First-principles data

- orthorhombic CsSnPS$_{4}$ [Pnma]: r²SCAN+rVV10 shear modulus G 5.4 GPa, Young's modulus E 15.0 GPa, Poisson's coefficient ν 0.38, volumetric mass density 3.61 g/cm^3, B 19.9 GPa, universal anisotropy index A^U 16 [lab value: CsSnPS4 (monoclinic): density 3.5617 g/cm³ (100 K, calculated from X-ray cell)]
- tetragonal FeNi$_{2}$HgN [P4/mmm]: r2SCAN average volume per atom 11.7 Å3/atom
- monoclinic MgP$_{2}$O$_{6}$ [C2/c], substitutional F on the O site, 8f site at (0.03, 0.38, 0.4): r²SCAN with HSE06 band edges E$_{ZPL}$ (hole capture, initial charge -1) 4.68 eV, relaxation energy E$_{rel}$ (hole capture, initial charge -1) 2.06 eV, ⟨ħω⟩ (h⁺ capture, initial q = -1) 74 meV, lower limit on the Huang–Rhys factor for hole capture by a center of charge -1 28.0, classical barrier for nonradiative hole capture in charge state -1 0.83 eV, emission maximum assuming radiative hole capture by a center of charge -1 2.62 eV
- trigonal TlNiAlF$_{6}$ [P312]: r²SCAN+U Curie-Weiss temperature θ$_{CW}$ -0.79 K
- brookite TiO2 [Pbca]: r2SCAN heat capacity per unit mass at room temperature 0.702 kJ/(kg K)
- orthorhombic Ru$_{2}$Zn$_{3}$Sn$_{2}$ [Pnma], 119Sn Mössbauer spectroscopy: r2SCAN mean isomer shift δ with respect to CaSnO$_{3}$ or SnO$_{2}$ 1.75 mm/s
- orthorhombic CuNiRhS$_{4}$ [Imma]: r2SCAN S 3p orbital occupancy per atom 4.5, S 3p-band center vs. E$_{F}$ (occupied states) -4.00 eV
- triclinic NiTiO$_{3}$ [P1]: r²SCAN+U shifted to the HSE06 gap refractive index extrapolated to infinite wavelength 2.26, optical permittivity ε$_{opt}$ 5.11, RI at 589 nm 2.34, optical anisotropy Δn in the long-wavelength limit 0.098, 589 nm birefringence 0.109, Abbe coefficient 20
- La6CoZnIn2 [R-3]: r2SCAN mean La Bader volume 28.3 Å³, mean Co Bader volume 22.7 Å³, mean Zn Bader volume 29.0 Å³, mean In Bader volume 34.9 Å³
- Pnma SrSnO$_{3}$(010) on a Pnma SrHfO$_{3}$(010) substrate: r²SCAN+rVV10 with HSE06 band edges hole barrier from SrSnO$_{3}$ into SrHfO$_{3}$ -0.05 eV, electron barrier from SrHfO$_{3}$ into SrSnO$_{3}$ -2.22 eV
- tetragonal B$_{2}$PAs [I-42d]: PBEsol (remark: doubtful) static dielectric constant κ 9.8
- BaMgAu2 [R-3m]: r2SCAN perceptual lightness L* 78, CIELAB red-green coordinate a* 1, CIELAB b* 4, CIELAB chroma C* 5
- cubic Cd$_{3}$BeTe$_{4}$ [P-43m]: r²SCAN+rVV10 and r²SCAN longitudinal e$_{max}$ 0.06 C/m2, maximum d$_{33}$ over all directions 1.3 pC/N, maximum shear piezoelectric charge constant 2.3 pC/N, hydrostatic piezoelectric strain coefficient (magnitude) 0.0 pC/N, maximum longitudinal piezoelectric voltage coefficient 14.8 mV m/N, maximum thickness-mode electromechanical coupling coefficient k_t² 0.1 %
- Pd3AgGe [I4/mmm]: r2SCAN average volume per atom 15.9 Å3/atom
- tetragonal FeNi$_{2}$InN [P4/mmm]: r2SCAN principal EFG component V$_{zz}$ at the Fe site -2.94 ×10²¹ V/m², electric field gradient asymmetry η at the iron nucleus 0.00, principal EFG component V$_{zz}$ at the Ni site 3.25 ×10²¹ V/m², electric field gradient asymmetry η at the nickel nucleus 0.31, magnitude of e²qQ/h at the Ni site 12.7 MHz, highest NQR transition frequency for Ni 6.47 MHz
- monoclinic NiAu$_{2}$ScO$_{6}$ [C2/c]: HSE06 calculated E$_{g}$ (one spin channel) 2.66 eV
- RbRuH2Cl8 [P-1]: r²SCAN+rVV10 mean Rb Bader volume 27.3 Å³, mean Ru Bader volume 11.8 Å³, mean H Bader volume 3.4 Å³, mean Cl Bader volume 28.8 Å³
- monoclinic Sc$_{6}$In$_{3}$PN$_{2}$ [C2/m]: PBEsol N(E) within ~0.4 eV of E$_{F}$ 0.461 states/eV per atom, Hill shear modulus 56.37 GPa, modulus of elasticity (Hill average) 140.7 GPa, frequency of the highest optical mode at Γ in the computed cell 455.6 cm^-1, E$_{mix}$ (ref. Sc$_{2}$InN and Sc$_{2}$InP, both R-3m) 29.05 meV atom⁻¹, polycrystalline Poisson's ratio ν (Hill average) 0.248
- ReTi/a-HfO$_{2}$ interface: r2SCAN (remark: a learned potential made the glass; this method failed a lab check: effective work function on HfO₂) effective workfunction Φ$_{eff}$ 3.668 eV
- cubic HoRh$_{2}$ [Fd-3m]: r2SCAN plasma frequency 3.69 eV, √⟨v_F²⟩ 4.41 ×10⁵ m/s, product of electrical resistivity ρ and carrier mean free path λ 16.3 ×10⁻¹⁶ Ω m²
- orthorhombic CrMn$_{3}$Al$_{2}$B$_{4}$ [Pmm2]: r2SCAN shear modulus G 156 GPa, Young's modulus E 355 GPa
- tetragonal KLi$_{2}$NbSe$_{4}$ [I-42m]: r²SCAN+rVV10 NN Nb–Se separation 2.41 angstrom, NN Li–Se separation 2.65 angstrom, NN K–Se separation 3.29 angstrom
- monoclinic Cr$_{5}$Te$_{4}$Se$_{4}$ [C2/m]: r2SCAN (remark: metallic, and in good metals electrons carry most of the heat) B/G ratio 1.92, longitudinal wave speed c$_{L}$ 3.76 km s⁻¹, shear-wave speed c$_{s}$ 2.09 km s⁻¹, Debye-averaged speed of sound 2.32 km s⁻¹, characteristic Debye temperature Θ 242 K, lower limit of lattice thermal conductivity 0.54 W m-1 K-1
- AsTeSe2 [P1]: r2SCAN volumetric mass density 4.08 g/cm^3, energy relative to the most stable decomposition products 37 meV atom⁻¹, cohesive energy 2.61 eV per atom
- monoclinic Li2Sr2PuN4 [C2/m, #12]: r²SCAN shifted to the HSE06 gap direct-transition absorption onset at α = 10 × 10⁴ cm⁻¹ 1.72 eV, η$_{max}$ of an ideal 0.5 μm thick solar cell (direct transitions only) 25.5 %
- rhombohedral Ta$_{3}$Ti$_{3}$Ge$_{2}$ [R-3], 2/2 superlattice: PET-MAD-S 1.6 (machine-learned potential) formation energy -0.33 eV per atom
- (100) orthorhombic Sr$_{2}$Si$_{5}$N$_{8}$ surface [Pmn2$_{1}$], top layer half a plane of Si$_{2}$N$_{4}$, then Sr$_{2}$Si$_{3}$N$_{4}$, from the bulk band edges: r2SCAN surface electron affinity χ 1.87 eV
- aurostibite (AuSb$_{2}$): r2SCAN average vacancy-set energy 1.01 eV
- Na2Mg(CO3)2 [R-3]: r2SCAN B/G ratio 1.84, longitudinal wave speed c$_{L}$ 6.89 km s⁻¹, shear-wave speed c$_{s}$ 3.87 km s⁻¹, Debye-averaged speed of sound 4.30 km s⁻¹, characteristic Debye temperature Θ 588 K, lower limit of lattice thermal conductivity 1.7 W m-1 K-1
- rhombohedral KMg$_{4}$P$_{3}$ [R-3m]: PET-MAD-S 1.6 (machine-learned potential) Hill shear modulus 27.98 GPa, modulus of elasticity (Hill average) 67.58 GPa, elastic stiffness constant C$_{11}$ 97.45 GPa, elastic stiffness constant C$_{12}$ 33.84 GPa, elastic stiffness constant C$_{13}$ 17.12 GPa, elastic stiffness constant C$_{33}$ 45.92 GPa
- tetragonal PtPd$_{3}$Fe$_{4}$ [I4/mmm]: EAM (force field) (remark: without LO-TO splitting) highest optical phonon frequency at Γ 245 cm^-1
- monoclinic SnP$_{2}$O$_{6}$ [Cc]: r2SCAN energy above hull (E$_{hull}$) 27 meV atom⁻¹, cohesive energy 5.12 eV per atom, volumetric mass density 3.00 g/cm^3, SOC-corrected formation energy -2.106 eV per atom [lab value: SnP2O6 (amorphous): density 3.38 g/cm³ (296 K)]